Computed values

formula	space group	system	method	remark	work function [eV]	experimental value
CaBi$_2$O$_5$(021) surface	Cmcm	outermost layer half a plane of O, subsurface Ca	r2SCAN	-	5.34	-
Ti$_4$Rh$_5$Al(101) surface	P4/mmm	thickness t = 8.6 Å	PBEsol	-	3.90	-
Mn2NiBe	P4/nmm	(100) surface	r2SCAN	-	4.38	-
MnIr$_2$Co(100) surface	I$\bar{4}$m2	thickness t = 7.3 Å	r2SCAN	doubtful	4.77	-
ordered Ta$_{0.5}$Nb$_{0.5}$Co(010) surface	P2$_1$/m	thickness t = 3.9 Å	LDA	-	4.75	-
TaNb$_4$Se$_2$S$_2$(20$\bar{1}$) surface	C2/m	outermost layer NbS, subsurface Se	r2SCAN	-	3.65	-
WAs$_2$(010) surface	C2/m	thickness t = 4.9 Å	r2SCAN	-	4.88	-
CaAl$_3$(10$\bar{1}$4) surface	R$\bar{3}$m	-	r2SCAN	-	3.11	-
Au2Ag3Zn6	-	(001) film, about 10 Å thick (on the ordered crystal's own axes), with Cu for the outermost Au	HISS	-	4.37	-
TbMgGa3	I-4m2	(116) surface	r2SCAN	-	4.05	-
Mg2Ir2Ge	Immm	(011) surface, ending in Ir over Mg	r2SCAN	-	4.10	-
NbMoN	P4/nmm	(110) surface, 8.7 Å film	r2SCAN	-	3.84	-
Sc$_2$Rh$_6$B(111) surface	Fm$\bar{3}$m	thickness t = 18.3 Å	HSE06	-	4.38	-
Yb2Cr2C3	C2/m	(20-1) surface, ending in C over Cr	r2SCAN	-	4.21	-
Mg2Al2B6O	R-3m	(10-17) surface	r2SCAN	-	4.02	-
inverse perovskite La$_3$InN(100) surface	-	outermost layer La$_2$N, subsurface LaIn	r2SCAN+rVV10	-	2.81	-
Mg3Pd	P63/mmc	(11-20) surface, 6.9 Å film	PBEsol	-	3.89	-
Y4SnTe3	I4/mmm	(001) surface, ending in Y2SnTe over Y	r2SCAN+rVV10	-	3.55	-
La$_3$MgSb$_5$(11$\bar{2}$0) surface	P6$_3$/mcm	-	r2SCAN	-	3.78	-
FeGeAsO(001) surface	P4/nmm	outermost layer As, subsurface 2 Ge	r2SCAN+rVV10	-	3.76	-
ZrCoSi(210) surface	Pnma	-	r2SCAN	-	4.22	-
Zr6NiAs2	P-62m	(11-20) surface, ending in 2 Zr over NiAs2	r2SCAN	-	3.12	-
2H-Ag(10$\bar{1}$1) surface	-	outermost layer Ag, subsurface Ag	r2SCAN	-	4.24	Ag (fcc, Fm-3m): work function 4.3 eV
Ti3Te4	-	(110) film, about 7 Å thick, with Se for the outermost Te	LDA	doubtful	4.72	-